- KAu2AsS4 (I222): r2SCAN+rVV10 formation energy relative to the convex hull 50 meV per atom, cohesive energy of the solid 3.38 eV/atom, ρ 5.25 g/cc, formation enthalpy with spin-orbit coupling -0.377 eV/atom
- InCd2AgS4 (I-42m): r2SCAN+rVV10 formation energy relative to the convex hull 5 meV per atom, cohesive energy of the solid 3.27 eV/atom, ρ 4.85 g/cc
- Rb2UF6 (Cmcm): r2SCAN+U formation energy relative to the convex hull 8 meV per atom, ρ 5.45 g/cc
- Ba3Si2P4 (C2/c): r2SCAN+rVV10 formation energy relative to the convex hull 99 meV per atom, cohesive energy of the solid 4.31 eV/atom, ρ 4.11 g/cc